At the r2SCAN+U level, ScW12Mo11O48 (space group Cmmm) shows a maximum on-site magnetic moment of 1.74 Bohr magnetons, a μ_0M_s of 0.62 T and an energetic preference for ferromagnetism over the lowest-lying alternative ordering of 3 meV per magnetic atom.
At the r2SCAN and r2SCAN+rVV10 level, W2MoSe2S4 (space group P3m1) (remark: signs depend on the cell's orientation) shows an EO coefficient r33 of 0.69 pm/V, an EO coefficient r51 of -0.17 pm/V, an EO coefficient r13 of -0.05 pm/V and an EO coefficient r22 of -0.02 pm/V.
At the PET-OMAD-S (machine-learned potential) level, In4LaY (space group F-43m) shows a softest optical mode frequency at q = 0 (negative if unstable) of 34.35 cm-1.
At the r2SCAN + spin-orbit coupling level, electrons in Ba(PF6)2 (space group P-4m2) shows a S (900 K, doping 1e+18 cm⁻³) of -581 μV/K, a S (900 K, doping 1e+19 cm⁻³) of -384 μV/K, a S (900 K, doping 1e+20 cm⁻³) of -195 μV/K and a S (900 K, doping 1e+21 cm⁻³) of -56 μV/K.
According to PET-OMAD-S (machine-learned potential), Y3PdAg2 (space group P-3m1) (constrained to the Y3PdZn2 lattice) has a softest optical mode frequency at q = 0 (negative if unstable) of 63.72 cm-1.
At the DD-PBE0 level, Ag3SnF7 (space group Cm) shows a calculated energy band gap of 4.28 eV.
At the r2SCAN+rVV10 level, TcCl4F (space group P-1) shows an average volume of technetium atoms by Bader partitioning of 11.2 Å^3, an average volume of chlorine atoms by Bader partitioning of 28.5 Å^3 and an average volume of fluorine atoms by Bader partitioning of 13.0 Å^3.
According to HSE06 hybrid DFT, the aluminum-tantalum pair (Al_Zr–Ta_Hf) in HfZrO4 (space group Pc) (modeled as an ordered alloy) (remark: some electrons of Al_Zr–Ta_Hf(-4) may be the host's own; some electrons of Ta_Hf(-3) may be the host's own) has a binding energy (positive means attraction) for (Al_Zr-Ta_Hf) (q = -4) from Al_Zr (q = -1) + Ta_Hf (q = -3) of -0.19 eV.